| Crystal | Space group | System | Method | Remark | Result |
|---|---|---|---|---|---|
| monoclinic Cu2 O11 Ta4 | C2/c | temperature: 300 | Boltzmann equation in the hybrid HSE06 | - | Tr(κph)/3 at 300 K at the HSE06 level 2.68 W m-1 K-1; HSE06 average phonon linewidth-to-frequency ratio at 300 K 2.9 %; off-diagonal fraction κOD/κL at 300 K from phonon Boltzmann transport at the HSE06 level 24.11 % |
| orthorhombic Ag1 Cd2 In1 S4 | Pmn21 | temperature: 300 | Boltzmann equation in the hybrid HSE06 | - | Tr(κph)/3 at 300 K at the HSE06 level 3.54 W m-1 K-1; HSE06-BTE phonon thermal conductivity at 300 K, minimised over all directions 3.35 W m-1 K-1; anisotropy factor κ_lat(max)/κ_lat(min) at T = 300 K from the BTE with the HSE06 hybrid functional 1.14; average phonon linewidth as a percentage of frequency at 300 K from a BTE calculation at the HSE06 level 1.76 %; off-diagonal fraction κOD/κL at 300 K from phonon Boltzmann transport at the HSE06 level 3.07 % |
| orthorhombic Ca1 Cu1 O6 Pt2 | Cmmm | temperature: 300 | Boltzmann equation in the hybrid HSE06 | without scattering by spins | Tr(κph)/3 at 300 K at the HSE06 level 45.6 W m-1 K-1; HSE06-BTE phonon thermal conductivity at 300 K, minimised over all directions 28.94 W m-1 K-1; anisotropy factor κ_lat(max)/κ_lat(min) at T = 300 K from the BTE with the HSE06 hybrid functional 2.42 |